Computed values

r2SCAN+rVV10 predicts that a NbN(101̄0) [P6̄m2]/CaBr₂(010) [Pnnm] stack (remark: this method failed a lab check: work of separation) has an ideal work of separation of 0.15 J/m2.

r2SCAN+rVV10 predicts that Ag(111) on ZnTiO3(10−14) (ilmenite structure) (remark: this method failed a lab check: a work of adhesion's change between two substrates) has an ideal work of separation of 0.78 J/m2, a metal–substrate work of adhesion W_a (not exceeding 2σ_metal) of 0.78 J/m2 and a Young–Dupré contact angle of 112 °.

r2SCAN+rVV10 predicts that Cr(110) in contact with ZnO(101̄0) (remark: this method failed a lab check: a work of adhesion's change between two substrates) has an ideal work of separation of 2.29 J/m2, a metal–substrate work of adhesion W_a (not exceeding 2σ_metal) of 2.29 J/m2 and a Young–Dupré contact angle of 106 °.

r2SCAN+rVV10 predicts that C2/c LiTa3O8(110) on R3m GeTe(11-20) has an ideal work of separation of 0.30 J/m2, a shortest interatomic distance across the interface of 2.06 Å and an interfacial dipole of -1.06 eV.

r2SCAN+rVV10 gives a Ti₅Al₂C₃(0001) [R3̄m]/HfSe₃(001) [P2₁/m] stack (remark: this method failed a lab check: work of separation) an ideal work of separation of 3.14 J/m2.

r2SCAN+rVV10 gives a MgO(100) [Fm3̄m]/LaYO₃(001) [Pnma] stack, lattice match 2 an ideal work of separation of 0.984 J/m2, a shortest interatomic distance across the interface of 2.09 Å and an interfacial dipole of 0.148 eV.

r2SCAN+rVV10 predicts that a LiGa(111) [Fd3̄m]/BaMg₂Bi₂(0001) [P3̄m1] stack (remark: this method failed a lab check: work of separation) has an ideal work of separation of 0.83 J/m2.

r2SCAN+rVV10 predicts that a BaMg₂As₂(0001) [P3̄m1]/K₂PdCl₆(111) [Fm3̄m] stack has an ideal work of separation of 0.85 J/m2, a shortest interatomic distance across the interface of 2.30 Å and an interfacial dipole of -1.86 eV.

r2SCAN+rVV10 gives Co(0001) in contact with KCl(001) (remark: this method failed a lab check: a work of adhesion's change between two substrates) an ideal work of separation of 0.41 J/m2, a metal–substrate work of adhesion W_a (not exceeding 2σ_metal) of 0.41 J/m2 and a Young–Dupré contact angle of 147 °.

r2SCAN+rVV10 predicts that an YSi₂(101̄0) [P6/mmm]/Pt₃Si(111̄) [C2/m] stack has an ideal work of separation of 3.57 J/m2, a shortest interatomic distance across the interface of 2.35 Å and a contact potential difference Φ(YSi₂) − Φ(Pt₃Si) of -0.79 eV.

r2SCAN+rVV10 predicts that Pa-3 CoS2(100) on I-42m Cu2CdSnS4(001) (remark: this method failed a lab check: work of separation) has an ideal work of separation of 0.639 J/m2.

r2SCAN+rVV10 predicts that a PrSF(001) [P4/nmm]/CuInSe₂(110) [I4̄2d] stack has an ideal work of separation of 0.676 J/m2, a shortest interatomic distance across the interface of 2.27 Å and an interfacial dipole of -0.259 eV.

r2SCAN+rVV10 predicts that a ZnS(110) [F4̄3m]/CaSnO₃(010) [Pnma] stack has an ideal work of separation of 1.12 J/m2, a shortest interatomic distance across the interface of 1.99 Å and an interfacial dipole of 0.754 eV.

r2SCAN+rVV10 predicts that a TmMg(111) [Pm3̄m]/Au(111) [Fm3̄m] stack has an ideal work of separation of 4.44 J/m2, a shortest interatomic distance across the interface of 2.56 Å and a contact potential difference Φ(TmMg) − Φ(Au) of -1.62 eV.

r2SCAN+rVV10 gives a ZnTe(110) [F4̄3m]/Mg₂Ge(110) [Fm3̄m] stack an ideal work of separation of 1.25 J/m2, a shortest interatomic distance across the interface of 2.46 Å and an interfacial dipole of 0.413 eV.

r2SCAN+rVV10 predicts that Cu(001) in contact with zinc blende-structured SiC(110) (remark: this method failed its lab check) has an ideal work of separation of 2.94 J/m2, a metal–substrate work of adhesion W_a (not exceeding 2σ_metal) of 2.94 J/m2 and a Young–Dupré contact angle of 63 °. Measurements on Cu on SiC find a work of adhesion of 0.344 J/m² (ceramic, 1408 K, liquid metal, SiC hot-pressed with small B4C addition).

r2SCAN+rVV10 gives a CaCd₂P₂(0001) [P3̄m1]/InP(111)A [F4̄3m] stack, lattice match 2 an ideal work of separation of 1.11 J/m2, a shortest interatomic distance across the interface of 2.51 Å and an interfacial dipole of -0.786 eV.

r2SCAN+rVV10 gives a Ba₃SnO(110) [Pm3̄m]/Ta₂N(101̄0) [P3̄1m] stack an ideal work of separation of 1.47 J/m2, a shortest interatomic distance across the interface of 2.77 Å and a contact potential difference Φ(Ba₃SnO) − Φ(Ta₂N) of -2.26 eV.

r2SCAN+rVV10 gives a Ge(100) [Fd3̄m]/BeO(101̄0) [P6₃mc] stack an ideal work of separation of 0.69 J/m2, a shortest interatomic distance across the interface of 2.10 Å and an interfacial dipole of 0.84 eV.

r2SCAN+rVV10 gives an Ag₂SiS₃(001) [P2₁/c]/SiC₂N₄(100) [Pn3̄m] stack an ideal work of separation of 0.314 J/m2, a shortest interatomic distance across the interface of 2.59 Å and an interfacial dipole of -0.219 eV.

r2SCAN+rVV10 predicts that a Bi₂Te₂S(0001) [R3̄m]/CaAgAs(101̄0) [P6̄2m] stack has an ideal work of separation of 0.68 J/m2 and a shortest interatomic distance across the interface of 3.25 Å.

r2SCAN+rVV10 gives P-3m1 Ge2Sb2Te5(0001) on Pnma Sr2Sn(100) an ideal work of separation of 0.72 J/m2 and a shortest interatomic distance across the interface of 3.20 Å.

r2SCAN+rVV10 gives Nb(110) on Al2O3(100) (β-gallia structure) (remark: this method failed a lab check: a work of adhesion's change between two substrates) an ideal work of separation of 0.840 J/m2, a metal–substrate work of adhesion W_a (not exceeding 2σ_metal) of 0.842 J/m2 and a Young–Dupré contact angle of 131 °.

r2SCAN+rVV10 predicts that I4/mmm Sr2ZnN2(110) on P-3m1 CaZn2P2(0001) has an ideal work of separation of 1.22 J/m2, a shortest interatomic distance across the interface of 2.02 Å and an interfacial dipole of -2.26 eV.

r2SCAN+rVV10 predicts that a ZrO₂(100) [Pca2₁]/BiGaO₃(100) [Pcca] stack has an ideal work of separation of 1.99 J/m2, a shortest interatomic distance across the interface of 1.98 Å and an interfacial dipole of 1.58 eV.

r2SCAN+rVV10 predicts that P42/mnm MoO2(001) on P42/mmc PtS(101) (remark: this method failed a lab check: work of separation) has an ideal work of separation of 1.36 J/m2.

r2SCAN+rVV10 gives Ba(110) in contact with TaN-terminated Ta₂N(112̄1) an ideal work of separation of 1.64 J/m2, a metal–substrate work of adhesion W_a (not exceeding 2σ_metal) of 0.80 J/m2, a Young–Dupré contact angle of 0 ° and an interface spacing of 2.77 Å.

r2SCAN+rVV10 gives a Bi₃Se₄(0001) [R3̄m]/Hf₃AlN(001) [Cmcm] stack an ideal work of separation of 2.63 J/m2, a shortest interatomic distance across the interface of 2.56 Å and a contact potential difference Φ(Bi₃Se₄) − Φ(Hf₃AlN) of 1.00 eV.

r2SCAN+rVV10 gives a Ru₅Si₃(010) [Pbam]/YTaO₄(001) [P2/c] stack (remark: this method failed a lab check: work of separation) an ideal work of separation of 1.21 J/m2.

r2SCAN+rVV10 predicts that a Ca(100) [Fm3̄m]/Ba₃GeO(010) [Pnma] stack (remark: this method failed a lab check: work of separation) has an ideal work of separation of 0.86 J/m2.

r2SCAN+rVV10 predicts that a Li(110) [Im3̄m]/CrN(100) [Fm3̄m] stack (remark: this method failed a lab check: work of separation) has an ideal work of separation of 2.15 J/m2.

r2SCAN+rVV10 predicts that CuZn(110) in contact with Sr-terminated SrHfO₃(101) (remark: this method failed a lab check: a work of adhesion's change between two substrates) has an ideal work of separation of 1.22 J/m2, a metal–substrate work of adhesion W_a (not exceeding 2σ_metal) of 1.22 J/m2 and a Young–Dupré contact angle of 104 °.